DFT results

According to SOGGA, AgCuCdGeSe3S (P1) has a cell volume (Z = 1) of 183.4 Å³. At the PET-OMat-S (machine-learned potential) level, Ni8PI (P-4) shows a conventional cell volume of 125.4 Å³ and a number of formula units Z of 1. At the PBEsol level, Mg2Sc3MnS8 (R-3m) shows a unit cell volume (hexagonal axes) of 861.7 Å³, a number of formula units Z of 3 and a volume per atom of 20.52 Å³. According to r2SCAN+U, BaZnMoF7 (P2_1/c) has a volume of the conventional unit cell of 555.6 Å³, a number of formula units Z of 4 and a volume per atom of 13.89 Å³. According to HSE06, Ba3MgN (Pm-3m) has a conventional cell volume of 182.6 Å³, a number of formula units Z of 1 and a volume per atom of 36.53 Å³. According to r2SCAN, Zr2O (Pnnm) has a volume of the unit cell (Z = 2) of 95.28 Å³ and a volume per atom of 15.88 Å³. At the PBEsol level, LaCd2SnGe (I4mm) shows a cell volume (10 atoms) of 241.7 Å³. According to PBEsol, Mg2V3O8 (C2/m) has a cell volume V of 264.3 Å³, a number of formula units Z of 2 and a volume per atom of 10.17 Å³. At the PBEsol level, AlIn5WO12 (P1) shows a volume of the conventional unit cell of 225.6 Å³ and a number of formula units Z of 1. According to r2SCAN+SOC, Mg2NbAg3 (P4/mmm) has a unit-cell volume of 106.0 Å³ and a number of formula units Z of 1. At the PET-MAD-S 1.6 (machine-learned potential) level, KTlH2Cl4 (I422) shows a cell volume V of 386.6 Å³ and a number of atoms in the cell of 16. At the r2SCAN level, BaTiN2 (P4/nmm) shows a volume of the conventional unit cell (Z = 2) of 127.7 Å³.